First-principles data

vdW-DF3-opt1 run on tetragonal CaIrRuSn2 (I-4m2) finished: cell volume V = 214.1 Å³, number of formula units Z = 2
HSEsol run on trigonal Ca36RhN11Te18 (P321) finished: cell volume V = 1620 Å³, number of formula units Z = 1, volume per atom = 24.54 Å³
AM05 run on trigonal LaCu2InO4 (P-3m1) finished: cell volume (8 atoms) = 127.8 Å³
PET-OMat-S (machine-learned potential) run on Tl2CSe3 (C2/c) (remark: doubtful: it relaxed to a cell whose proportions differ from the given one's by over 8%) finished: unit cell volume (24 atoms) = 749.7 Å³
MS2 run on monoclinic BaBiO3 (C2/m) finished: conventional cell volume = 331.5 Å³, number of atoms in the cell = 20
PET-OMat-S (machine-learned potential) run on rhombohedral Ca2CdSO6 (R-3) finished: unit cell volume (hexagonal axes) = 347.9 Å³, number of formula units Z = 3
r2SCAN+rVV10 run on Ni3GeS5 (P63mc) finished: cell volume = 1203 Å³, number of formula units Z = 8
r²SCAN run on delafossite CuTaN2 (R-3m) finished: cell volume (hexagonal axes, 12 atoms) = 148.4 Å³, volume per atom = 12.37 Å³
SevenNet-0 (machine-learned potential) run on anti-K2NiF4-type Ca4Bi2O finished: unit cell volume (Z = 2) = 380.8 Å³
MACE-MPA-0 (machine-learned potential) run on tetragonal Zr8Nb (I4/mmm) finished: unit-cell volume (Z = 2) = 408.8 Å³
PBEsol run on trigonal BaIrSbO6 (P312) finished: volume of the unit cell = 139.1 Å³, number of atoms in the cell = 9
PBE run on MgTiO3 (I4/mcm) finished: conventional cell volume (Z = 4) = 211.9 Å³, volume per atom = 10.60 Å³
r²SCAN run on Ta (Im-3m) finished: unit cell volume = 36.37 Å³, number of atoms in the cell = 2
LDA run on rhombohedral AgCNS (R3m) finished: unit cell volume (hexagonal axes) = 245.3 Å³, number of atoms in the cell = 12
r2SCAN+U run on rhombohedral KNiAsO4 (R-3) finished: unit cell volume (hexagonal axes, Z = 6) = 618.2 Å³
PET-OMat-S (machine-learned potential) run on rhombohedral ordered Hf0.8Ti0.2C (R-3m) finished: unit cell volume (hexagonal axes) = 362.3 Å³, number of atoms in the cell = 30
r2SCAN+rVV10 run on trigonal Y3Bi2Se (P-3m1) finished: unit cell volume = 171.5 Å³, number of formula units Z = 1
PET-MAD-S 1.6 (machine-learned potential) run on orthorhombic Ga (Cmcm) finished: unit cell volume = 72.96 Å³, number of atoms in the cell = 4
PBEsol run on tetragonal W4MoGe3 (I4/mcm) finished: volume of the unit cell = 476.6 Å³, number of atoms in the cell = 32
HSE06 run on tetragonal CeRhP (I41md) finished: volume of the conventional unit cell (12 atoms) = 223.4 Å³, volume per atom = 18.62 Å³
PBEsol run on monoclinic Sn2Pb4Se3Te3 (Cm) finished: unit cell volume = 724.3 Å³, number of formula units Z = 2
r²SCAN run on Mg2HgAl2Se6 (C2) finished: volume of the conventional unit cell (Z = 2) = 578.4 Å³, volume per atom = 26.29 Å³
LDA run on Ti5Ru3 (P4/mmm) finished: unit-cell volume = 113.8 Å³, number of formula units Z = 1
optPBE-vdW run on monoclinic Ni2BiSbAs2 (P21) finished: volume of the conventional unit cell (Z = 2) = 235.2 Å³, volume per atom = 19.60 Å³